Simulation summary

Crystal & Symmetry & Functional & Result \\
\hline
Ge$_{6}$SiC & P3m1 & GFN1-xTB (tight binding) & unit-cell volume 170.0 Å³; number of formula units Z 1 \\
Pd$_{8}$Ge$_{3}$Si & P$\bar{6}$m2 & DFT-PBEsol & unit-cell volume 174.0 Å³; number of formula units Z 1; volume per atom 14.50 Å³ \\
MnVO$_{4}$ & Pnma & r2SCAN+U & unit-cell volume 290.6 Å³; number of formula units Z 4; volume per atom 12.11 Å³ \\
antimony oxysulfide (Sb$_{2}$OS$_{2}$) & P4/nmm & PBE+D3(BJ) & unit-cell volume (10 atoms) 196.4 Å³; volume per atom 19.64 Å³ \\